First-principles data

According to PBEsol, PbCaNb2O6 (P4/mmm) has a unit-cell volume (Z = 1) of 128.8 Å³.

According to PBEsol, dolomite (CaMgC₂O₆) has a unit cell volume (hexagonal axes, 30 atoms) of 318.7 Å³ and a volume per atom of 10.62 Å³.